BaYB12 (P4/mmm, tetragonal) by r2SCAN+rVV10 => net magnetic moment 0.00 μB per formula unit
BaSr2(AsO4)2 (R-3m, rhombohedral) by DFT-r2SCAN => net magnetic moment 0.00 μB per formula unit